Calculated properties

r²SCAN+rVV10 predicts that Ga3N2O2F11 (P2_1/c) has a volume of the conventional unit cell (Z = 2) of 433.8 Å³.
GGA-PBEsol predicts that tetragonal TiPbO3 has a unit cell volume of 63.52 Å³ and a number of formula units Z of 1.
LDA gives TaAg2CuS2Te2 (Cmm2) a conventional cell volume (Z = 2) of 402.4 Å³ and a volume per atom of 25.15 Å³.
r²SCAN predicts that KFeNpN3 (P-1) has a unit cell volume (12 atoms) of 209.6 Å³.